Calculated properties

According to DFT (PBEsol), tetragonal francium lead chloride Fr2PbCl4 in No. 139 has an elastic stiffness c13 of 9.13 GPa, an elastic stiffness c33 of 35.20 GPa, an elastic stiffness c44 of 3.89 GPa, a polycrystalline Poisson's ratio ν (Hill average) of 0.335, an isotropic aggregate VP of 2.396 km s⁻¹ and a polycrystalline transverse sound velocity of 1.192 km s⁻¹. According to HSE06+D3(BJ), trigonal ScGeTe3 in No. 162 has an elastic stiffness c13 of 16.46 GPa, an elastic stiffness c33 of 43.77 GPa, an elastic stiffness c44 of 18.13 GPa and a polycrystalline Poisson's ratio ν (Hill average) of 0.227. According to DFT (PBEsol), MgCdZn2O4 in P-42m has an elastic stiffness c13 of 115.7 GPa, an elastic stiffness c33 of 146.2 GPa, an elastic stiffness c44 of 50.41 GPa, a polycrystalline Poisson's ratio ν (Hill average) of 0.382, an isotropic aggregate VP of 5.622 km s⁻¹ and a polycrystalline transverse sound velocity of 2.457 km s⁻¹. At the HSE06 hybrid DFT level, trigonal copper zirconium nitride CuZrN2 in No. 156 shows an elastic stiffness c13 of 98.98 GPa, an elastic stiffness c33 of 314.2 GPa, an elastic stiffness c44 of 34.93 GPa, a polycrystalline Poisson's ratio ν (Hill average) of 0.393, an isotropic aggregate VP of 6.179 km s⁻¹ and a polycrystalline transverse sound velocity of 2.599 km s⁻¹. According to HSE06 hybrid DFT, tetragonal intermetallic NbAu in No. 123 has an elastic stiffness c13 of 155.2 GPa, an elastic stiffness c33 of 296.4 GPa, an elastic stiffness c44 of 122.8 GPa, a polycrystalline Poisson's ratio ν (Hill average) of 0.321, an isotropic aggregate VP of 4.648 km s⁻¹ and a polycrystalline transverse sound velocity of 2.389 km s⁻¹. At the r²SCAN+rVV10 level, rhombohedral Sb2Se2S in No. 160 shows an elastic stiffness c13 of 20.08 GPa, an elastic stiffness c33 of 39.27 GPa, an elastic stiffness c44 of 19.68 GPa and a polycrystalline Poisson's ratio ν (Hill average) of 0.250. According to HSE12s, tetragonal intermetallic TiPtAg in No. 107 has an elastic stiffness c13 of 111.7 GPa, an elastic stiffness c33 of 204.9 GPa, an elastic stiffness c44 of 82.27 GPa and a polycrystalline Poisson's ratio ν (Hill average) of 0.326. According to DFT (PBEsol), hexagonal intermetallic Sc2Co3In in No. 194 has an elastic stiffness c13 of 95.14 GPa, an elastic stiffness c33 of 154.3 GPa, an elastic stiffness c44 of 21.43 GPa, a largest single-site spin moment (m_max) of 0.835 Bohr magnetons, a polycrystalline Poisson's ratio ν (Hill average) of 0.370 and an isotropic aggregate VP of 4.962 km s⁻¹. According to DFT (PBEsol), MnPt4 in I4/m (remark: not the ground state) has an elastic stiffness c13 of 203.8 GPa, an elastic stiffness c33 of 306.6 GPa, an elastic stiffness c44 of 100.8 GPa, a largest single-site spin moment (m_max) of 3.711 Bohr magnetons, a polycrystalline Poisson's ratio ν (Hill average) of 0.353 and an isotropic aggregate VP of 4.275 km s⁻¹. At the DFT (PBEsol) level, tetragonal ordered AlP0.25As0.5Sb0.25 in No. 111 shows an elastic stiffness c13 of 52.61 GPa, an elastic stiffness c33 of 104.0 GPa, an elastic stiffness c44 of 48.24 GPa, a polycrystalline Poisson's ratio ν (Hill average) of 0.273, a Vickers hardness predicted by an empirical model of 5.637 GPa and an isotropic aggregate VP of 5.769 km s⁻¹. According to DFT (PBEsol), rhombohedral magnesium scandium tantalum oxide Mg2ScTaO6 in No. 146 has an elastic stiffness c13 of 100.5 GPa, an elastic stiffness c33 of 265.7 GPa, an elastic stiffness c44 of 88.71 GPa, a polycrystalline Poisson's ratio ν (Hill average) of 0.276, an isotropic aggregate VP of 7.129 km s⁻¹ and a polycrystalline transverse sound velocity of 3.966 km s⁻¹.